DFT results

crystal  symmetry  method  result
Au5Zn2Ga2  C2/m  r2SCAN  density of states at the Fermi level with spin-orbit coupling 0.29 per eV per atom
La3PdPt2Pb3  P-62m  r2SCAN  density of states at the Fermi level with spin-orbit coupling 0.41 per eV per atom
Nd2RuOsP2O2  P-4m2  r2SCAN  density of states at the Fermi level with spin-orbit coupling 0.20 per eV per atom
LaScPd2Sn2  P-3m1  r2SCAN  density of states at the Fermi level with spin-orbit coupling 0.35 per eV per atom
MnInZrTe3  Cmcm  r²SCAN+rVV10  density of states at the Fermi level with spin-orbit coupling 0.39 per eV per atom
Ti3NbSn2  Cmmm  r2SCAN  density of states at the Fermi level with spin-orbit coupling 0.60 per eV per atom
Sc3FeAu2  P4/mmm  r2SCAN  density of states at the Fermi level with spin-orbit coupling 0.75 per eV per atom
CoPtSn4  R-3m  r2SCAN  density of states at the Fermi level with spin-orbit coupling 0.25 per eV per atom
MgHfPt2  Cmcm  r2SCAN  density of states at the Fermi level with spin-orbit coupling 0.49 per eV per atom; cohesive energy including spin-orbit coupling 5.52 eV atom⁻¹
Sr6PdBi2  P-62m  r²SCAN+rVV10  density of states at the Fermi level with spin-orbit coupling 0.37 per eV per atom
CaSn  Cmcm  r2SCAN  density of states at the Fermi level with spin-orbit coupling 0.39 per eV per atom
Gd16Ir4In4O  F-43m  r2SCAN  density of states at the Fermi level with spin-orbit coupling 0.63 per eV per atom
SnAs2Te4  Cmcm  r²SCAN+rVV10  density of states at the Fermi level with spin-orbit coupling 0.03 per eV per atom
Np2Rh2In  P4/mbm  r2SCAN  density of states at the Fermi level with spin-orbit coupling 0.91 per eV per atom
K4AgU3S8  R-3m  r²SCAN+rVV10  density of states at the Fermi level with spin-orbit coupling 0.27 per eV per atom
La3IrIn  Cm  r2SCAN  density of states at the Fermi level with spin-orbit coupling 0.74 per eV per atom
Y2Pt2Bi  P4/mbm  r2SCAN  density of states at the Fermi level with spin-orbit coupling 0.48 per eV per atom
Sr6PdAu5  Cmmm  r2SCAN  density of states at the Fermi level with spin-orbit coupling 0.61 per eV per atom
UBN  Cmcm  r2SCAN  density of states at the Fermi level with spin-orbit coupling 0.35 per eV per atom
Ba2LaPtO6  Fm-3m  r2SCAN  density of states at the Fermi level with spin-orbit coupling 0.44 per eV per atom
Ca3Pd3Au  Cmcm  r2SCAN  density of states at the Fermi level with spin-orbit coupling 0.37 per eV per atom
Tl3NiCl6  P21/c  r²SCAN+U+rVV10  density of states at the Fermi level with spin-orbit coupling 0.13 per eV per atom
Ta2MoMn  Pmma  r2SCAN  density of states at the Fermi level with spin-orbit coupling 0.62 per eV per atom
Ni6Pt5Ga  Immm  r2SCAN  density of states at the Fermi level with spin-orbit coupling 1.08 per eV per atom